Formula	Space group	Theory	Reflectivity (450 nm) [%]	Reflectivity (550 nm) [%]	Reflectivity (633 nm) [%]	Reflectivity (650 nm) [%]
ordered V3Ge0.5Si0.5	Pm-3, cubic	r2SCAN	59	59	60	59
Sn3Ti5P	P63/mcm, hexagonal	r2SCAN	44	43	53	53
Cu2YSb2O4S2	I4/mmm, tetragonal	r²SCAN+rVV10	23	27	25	25
Y6C2AsSe3	C2/m, monoclinic	r2SCAN	29	31	31	31